r2SCAN meta-GGA predicts that the (130) surface of Rh2ZnB [Cmcm] has a γ$_{surf}$ of 1.73 J m-2.
r2SCAN meta-GGA predicts that a Nb$_3$CrB$_7$(1 1 3) slab [No. 63] (outermost layer B, subsurface NbCrB$_4$) has a half the trace of the surface stress tensor (tensile positive) of 3.7 N/m.